[DFT-PBEsol] VZrCN in P4/nmm, on the lattice of VTiCN: e-ph resistivity at room temperature (I ∥ c) = 69.16 uOhm cm, λep = 1.544, electron mean free path at room temperature = 1.940 nm